Compound	Symmetry	Method	Result
K1 Li2 S4 V1	I4̄2m, tetragonal	r2SCAN	unit cell volume (16 atoms) 360.5 Å³; volume per atom 22.53 Å³
In5 La1 Rh6	Cmmm, orthorhombic	r2SCAN	unit cell volume 419.3 Å³; number of atoms in the cell 24
argutite (germanium(IV) oxide)	-	r2SCAN	unit cell volume (Z = 2) 56.10 Å³
Fr2InGaI6	Fm-3m	r²SCAN+rVV10	unit cell volume 1710 Å³; number of formula units Z 4
NaAsCO	R3m	SCAN	unit cell volume (hexagonal axes, Z = 3) 349.7 Å³
LaIrC2	Amm2	r2SCAN	unit cell volume (Z = 2) 121.6 Å³
TaW2Ti	Imm2	HSEsol	unit cell volume (8 atoms) 128.9 Å³
Co2 In1 Y2	Cmmm, orthorhombic	r2SCAN	unit cell volume 210.5 Å³; number of formula units Z 2; volume per atom 21.05 Å³
Cd1 Ge1 In2 O5	P3m1, trigonal	rev-vdW-DF2	unit cell volume (Z = 1) 122.2 Å³
SnTaGe2	Pmc21	HSE12	unit cell volume 174.9 Å³; number of formula units Z 2
wurtzite cadmium(II) selenide	P6₃mc, hexagonal	HSE06	unit cell volume 116.0 Å³; number of atoms in the cell 4; volume per atom 29.01 Å³
Ag2 Cd1 Si1 Te4	Fmm2, orthorhombic	PBEsol	unit cell volume (Z = 4) 978.0 Å³; volume per atom 30.56 Å³
Sb1 Te1 Y1	Pnma, orthorhombic	r²SCAN+rVV10	unit cell volume 337.3 Å³; number of atoms in the cell 12
LuTl3	Pm-3m	WC	unit cell volume (Z = 1) 99.88 Å³
Br1 Cu3 I2	Cc, monoclinic	PET-MAD-S 1.6 (machine-learned potential)	unit cell volume 615.0 Å³; number of formula units Z 4
Au1 Cl6 Fe1 Tl2	I4/mmm, tetragonal	r²SCAN+U+rVV10	unit cell volume 504.4 Å³; number of formula units Z 2
Mo1 Pt1	P4/mmm, tetragonal	r2SCAN	unit cell volume (2 atoms) 30.30 Å³; volume per atom 15.15 Å³
B1 Cu1 S2	C222, orthorhombic	r2SCAN	unit cell volume (Z = 6) 337.9 Å³
Ca2 Fe1 O6 Rh1	P2₁/c, monoclinic	r²SCAN+U	unit cell volume 224.8 Å³; number of atoms in the cell 20
H2 K4 S1	R3̄m, rhombohedral	r²SCAN+rVV10	unit cell volume (hexagonal axes) 591.8 Å³; number of formula units Z 3
As1 P1 Pt2 Se6	Cm, monoclinic	rev-vdW-DF2	unit cell volume (20 atoms) 453.8 Å³; volume per atom 22.69 Å³
W3VS4Se4	P-6m2	PBE+D3(BJ)	unit cell volume 219.7 Å³; number of formula units Z 1; volume per atom 18.31 Å³
Ge6 Mg1 Ni6	P6/mmm, hexagonal	r2SCAN	unit cell volume (Z = 1) 171.6 Å³; volume per atom 13.20 Å³
Cl6 Mg2 V1	P3̄1m, trigonal	r²SCAN+U+rVV10	unit cell volume 197.4 Å³; number of atoms in the cell 9